compound & space group & functional & reflectance (450 nm) [%] & reflectance (550 nm) [%] & reflectance (633 nm) [%] & reflectance (650 nm) [%] \\
\hline
Rh₁₂Ba₂Si₇ & P-6 & r²SCAN & 51 & 54 & 56 & 56 \\
GaNiSc₄ & P2₁/m & r²SCAN & 45 & 47 & 52 & 52 \\
Zn₂Pt₃Ti₂ & R-3m & r²SCAN & 46 & 45 & 51 & 52 \\
ZrTi2Pd & P4/mmm & r²SCAN & 53 & 59 & 63 & 64 \\
ScCuNaTe₃ & P2₁/m & r2SCAN+rVV10 & 26 & 27 & 32 & 31 \\
Ga₁₂AgMg₃ & P4/mmm & r²SCAN & 85 & 86 & 89 & 90 \\
Ba₅Si₆ & Cmmm & r²SCAN & 39 & 35 & 36 & 35 \\
Ta2Pt3Zn & P4/mmm & r²SCAN & 54 & 62 & 61 & 61 \\